Computed values

| Formula | Space group | Case | expt. | Theory | Calculated Eg^dir [eV] |
|---|---|---|---|---|---|
| Hg2MgS3 | I-4m2 | - | - | HSE06@PBE | 1.456 |
| cubic perovskite ZrBaO3 | - | (001)-plane biaxial strain: +3% | unstrained ZrBaO3 (cubic perovskite, Pm-3m): smallest direct gap 5.3 eV (Γ-Γ) | GW (G0W0 from PBE) | 4.577 |